Computed values

[PET-OMat-S (machine-learned potential)] PrRuSi (space group P4/nmm): unit cell volume = 126.2 Å³, number of formula units Z = 2
[PBEsol] InGa5As6 (space group R3): unit cell volume (hexagonal axes) = 845.6 Å³, number of atoms in the cell = 36